{"formula": "LaAgGeTe3", "sg": "P21/m", "xc": "r2SCAN+rVV10 and r2SCAN", "hole Fröhlich parameter α_h": 0.869, "binding energy E_pol of a hole polaron [meV]": 16, "effective mass of the hole polaron [m_e]": 0.50, "mean longitudinal optical phonon energy [meV]": 18}
{"formula": "calcium magnesium chromium nitride Ca2MgCrN4", "sg": "Pmn2_1", "xc": "DFT-r2SCAN", "hole Fröhlich parameter α_h": 2.15, "binding energy E_pol of a hole polaron [meV]": 154, "effective mass of the hole polaron [m_e]": 3.2, "mean longitudinal optical phonon energy [meV]": 69}